First-principles data

VTi2HfO8 [#3] | LDA | unit cell volume (12 atoms) 138.1 Å³
Lu2O2IBr [#99] | HSEsol | cell volume V 128.2 Å³ | number of atoms in the cell 6 | volume per atom 21.36 Å³
Au2ZnSiTe4 [I-4] | r²SCAN | unit cell volume 467.2 Å³ | number of formula units Z 2
SbBr3 [#161] | r²SCAN | unit cell volume (hexagonal axes) 935.3 Å³ | number of formula units Z 6